Simulation summary

Crystal	Symmetry	Case	Method	Remark	Calculated bandgap [eV]	lab value
epsilon-nickel nitride	-	+1% biaxial strain in the (10-10) plane	HISS	-	0.00	-
tetragonal PrNdNb2O8 (praseodymium neodymium niobium oxide)	I-4, no. 82	-	HSE06	4f levels left out	5.67	-
tetragonal thallium indium ditelluride	-	-	r2SCAN	-	0.92	band gap = 0.86 eV (indirect)
La2MgGeO6	P21/c	-	HSE06	-	5.92	-